When URh2Ge2 in P4/nmm is calculated with DFT-PBEsol (remark: not the ground state), the volume of the conventional unit cell (10 atoms) is 170.6 Å³. We ran DFT-PBE on HfTaRh2 in P4/mmm, No. 123 and found that its unit cell volume is 66.68 Å³ and its number of atoms in the cell is 4. We ran DFT-PBE on AgI3 in R-3m and found that its cell volume V (hexagonal axes, 12 atoms) is 494.4 Å³. We ran DFT-PBE on Ba2B6O9(OH)4 in P21, No. 4 and found that its volume of the unit cell is 515.0 Å³ and its number of formula units Z is 2. When Ti2WMoC4 in C2/m is calculated with DFT-PBEsol, the cell volume (16 atoms) is 159.8 Å³ and the volume per atom is 9.985 Å³. We ran DFT-HSE06 on Sr2PtCu3 in R-3m and found that its unit cell volume (hexagonal axes) is 357.3 Å³, its number of atoms in the cell is 18 and its volume per atom is 19.85 Å³. When PdICl in Pc, No. 7 is calculated with rev-vdW-DF2, the volume of the conventional unit cell (6 atoms) is 161.5 Å³ and the volume per atom is 26.92 Å³. We ran MACE-MPA-0 (machine-learned potential) on RbLaPdO3 in Imm2, No. 44 and found that its conventional cell volume (12 atoms) is 197.1 Å³ and its volume per atom is 16.42 Å³. We ran DFT-r2SCAN on SrAuSn2 in Cmcm and found that its unit cell volume (Z = 4) is 443.0 Å³ and its volume per atom is 27.69 Å³. We ran DFT-r2SCAN on Hf2WGa3 in R-3m, No. 166 and found that its cell volume V (hexagonal axes, Z = 3) is 306.3 Å³. When LiTlNpF6 in P-31c, No. 163 is calculated with DFT-r2SCAN, the cell volume is 329.0 Å³, the number of atoms in the cell is 18 and the volume per atom is 18.28 Å³. When TiPtAu in P4/nmm, No. 129 is calculated with vdW-DF2, the conventional cell volume (Z = 2) is 108.6 Å³. When Ca2ScBiO6 in R-3, No. 148 is calculated with DFT-PBEsol, the unit cell volume (hexagonal axes) is 395.6 Å³, the number of formula units Z is 3 and the volume per atom is 13.19 Å³. When NiCuAl in P3m1 is calculated with DFT-PBEsol, the unit-cell volume is 36.33 Å³, the number of formula units Z is 1 and the volume per atom is 12.11 Å³. When CuAg in P4/nmm, No. 129 is calculated with DFT-PBEsol, the conventional cell volume is 56.09 Å³, the number of formula units Z is 2 and the volume per atom is 14.02 Å³. When CsAu3Se2 in P-3m1, No. 164 is calculated with HSEsol, the cell volume (6 atoms) is 184.1 Å³. We ran DFT-r2SCAN on Gd3NiGe2 in Pnma, No. 62 and found that its unit cell volume (24 atoms) is 549.6 Å³. We ran r2SCAN+rVV10 on Ba2RhIn in Cm, No. 8 and found that its volume of the conventional unit cell (Z = 2) is 313.6 Å³ and its volume per atom is 39.20 Å³. When La3RuAl2O9 in Cmmm, No. 65 is calculated with MACE-MPA-0 (machine-learned potential), the unit cell volume is 347.9 Å³ and the number of formula units Z is 2. We ran HISS on anti-NiAs-type rhodium monoboride and found that its unit cell volume is 39.37 Å³ and its number of atoms in the cell is 4. We ran DFT-PBEsol on Hf2NbVO8 in Cmm2, No. 35 and found that its volume of the unit cell is 278.5 Å³, its number of formula units Z is 2 and its volume per atom is 11.60 Å³. When Mg3(BO3)F3 in P63/m is calculated with DFT-r2SCAN, the volume of the conventional unit cell (Z = 2) is 207.4 Å³ and the volume per atom is 10.37 Å³. We ran DFT-r2SCAN on LuNi in I41/amd, No. 141 and found that its unit cell volume (Z = 8) is 296.2 Å³. We ran DFT-r2SCAN on Li4MgZr3N6 in P3m1, No. 156 and found that its unit cell volume is 152.7 Å³, its number of formula units Z is 1 and its volume per atom is 10.91 Å³. We ran DFT-PBEsol on MnNi5 in Cmmm and found that its unit cell volume (Z = 2) is 127.8 Å³ and its volume per atom is 10.65 Å³. We ran DFT-r2SCAN on Sm3IrO7 in Pm and found that its unit cell volume (22 atoms) is 299.0 Å³. When TaWMo2 in P4/mmm, No. 123 is calculated with DFT-r2SCAN, the unit cell volume (Z = 1) is 64.80 Å³. We ran DFT-r2SCAN on Ti2Cr2N3 in I4/mmm, No. 139 and found that its unit cell volume is 135.6 Å³ and its number of formula units Z is 2. When Cs6Au2H3Cl in C2/m, No. 12 is calculated with r2SCAN+rVV10, the unit cell volume is 841.2 Å³ and the number of formula units Z is 2. We ran DFT-r2SCAN on CuBe2BS4 in Pc, No. 7 and found that its volume of the unit cell is 229.1 Å³ and its number of atoms in the cell is 16. When CuPt-ordered Ga2AsSb in R3m, No. 160 is calculated with PBE+D3, the cell volume V (hexagonal axes) is 318.7 Å³ and the number of atoms in the cell is 12. We ran DFT-r2SCAN on AgZrO3 in P-1, No. 2 and found that its unit-cell volume is 1036 Å³ and its number of atoms in the cell is 80.